formula  symmetry  system  method  highest power factor over relaxation time (300 K) [×10¹⁰ W/(m K² s)]  highest power factor over relaxation time (600 K) [×10¹⁰ W/(m K² s)]  highest power factor over relaxation time (900 K) [×10¹⁰ W/(m K² s)]
Ba4HfO6  No. 167  electrons as charge carriers  HSE06 with spin–orbit coupling  7.6  15  19
Sr2GeSe2S2  No. 40  electrons as charge carriers  r2SCAN with spin–orbit coupling  2.9  7.4  11